First-principles data

Within hybrid DFT (HSE06), Ga₂AlTe₃ [C2/m, No. 12] is found to have a calculated band gap of 1.64 eV.
Sn2Zn3SeTe4 [R-3m] was studied in hybrid DFT (HSE06), where its calculated band gap equals 0.00 eV.
Within HSE06+D3(BJ), a sheet of ordered MoSe₀.₅Te₁.₅ [Pm, No. 6] (1 ML) is found to have a calculated band gap of 0.00 eV.
Within GW (G0W0@r2SCAN), Si₅O(PO₄)₆ (silicon oxide phosphate) [R-3, No. 148] is found to have a calculated band gap of 9.77 eV.
RbLiHfF6 [P-31c] was studied in hybrid DFT (HSE06), where its calculated band gap equals 9.51 eV.
Ce₃Th₂O₉ [Cm, No. 8] was studied in hybrid DFT (HSE06), where its calculated band gap equals 0.20 eV.
NaNpCl₆ [C2/m, No. 12] was studied in hybrid DFT (HSE06), where its calculated band gap equals 2.38 eV.
C₁₈H₁₂CuS₁₂ [P-1, No. 2] ((010)-plane biaxial strain: +1.5%, cell clamped out of plane) was studied in HSE06+D3(BJ), where its calculated band gap equals 0.00 eV.
Within DFT (r2SCAN), YFe2Ga2C [P4/mmm] (-3% biaxial strain in the (001) plane) is found to have a calculated band gap of 0.00 eV.
Within DFT-LDA, Cd₂ZnSSe₂ [Cmc2₁, No. 36] is found to have a calculated band gap of 0.68 eV.
PtO₂N₂ [R-3m, No. 166] was studied in hybrid DFT (HSE06), where its calculated band gap equals 3.35 eV.
Within hybrid DFT (HSE06), Ba₃Al₃As₅ [R-3c, No. 167] is found to have a calculated band gap of 1.95 eV.